DFT results

compound & symmetry & case & method & remark & result \\
\hline
BeCd$_{4}$Se$_{5}$ & I$\bar{4}$ & Li$_{Be}$ & DD-RSH-CAM & further charges may be stable & transition level above valence band (+1/-1) 0.41 eV; transition level below conduction band (+1/-1) 2.04 eV \\
MgIn3Sn2 & Cmmm & - & DFT (r2SCAN) & - & width of hyperbolic range 0.00 eV; mean interband ε2 from 800 to 2500 nm 84 \\